Simulation summary

Within r2SCAN, baddeleyite-type ScOF is found to have a mean Bader charge (Sc) of 2.15 e, a mean Bader charge (O) of -1.34 e and a mean Bader charge (F) of -0.81 e.

Within r2SCAN+rVV10, triclinic AgICl<sub>5</sub> in P-1, triclinic is found to have a mean Bader charge (Ag) of 0.84 e, a mean Bader charge (I) of 1.16 e and a mean Bader charge (Cl) of -0.40 e.

monoclinic Sr<sub>3</sub>CeTi<sub>4</sub>O<sub>12</sub> in Pm, monoclinic was studied in r2SCAN+U, where its mean Bader charge (Sr) equals 1.62 e, its mean Bader charge (Ce) equals 2.16 e, its mean Bader charge (Ti) equals 2.30 e and its mean Bader charge (O) equals -1.35 e.

Within r2SCAN+rVV10, monoclinic SrPaBr<sub>6</sub> in C2/c, monoclinic is found to have a mean Bader charge (Sr) of 1.59 e, a mean Bader charge (Pa) of 2.32 e and a mean Bader charge (Br) of -0.65 e.

orthorhombic Ba<sub>2</sub>ThS<sub>4</sub> in Pbam, orthorhombic was studied in r2SCAN+rVV10, where its mean Bader charge (Ba) equals 1.48 e, its mean Bader charge (Th) equals 2.39 e and its mean Bader charge (S) equals -1.34 e.

Within r2SCAN, tetragonal Rh<sub>4</sub>ZnAl<sub>3</sub> in I4/mmm, tetragonal is found to have a mean Bader charge (Rh) of -1.67 e, a mean Bader charge (Zn) of 0.46 e and a mean Bader charge (Al) of 2.07 e.

tetragonal SrFe<sub>2</sub>AsP in I4mm, tetragonal was studied in r2SCAN, where its mean Bader charge (Sr) equals 1.45 e, its mean Bader charge (Fe) equals 0.50 e, its mean Bader charge (As) equals -1.17 e and its mean Bader charge (P) equals -1.28 e.

orthorhombic Y<sub>3</sub>Rh<sub>2</sub>Ge<sub>7</sub> in Cmmm, orthorhombic was studied in r2SCAN, where its mean Bader charge (Y) equals 1.70 e, its mean Bader charge (Rh) equals -1.07 e and its mean Bader charge (Ge) equals -0.43 e.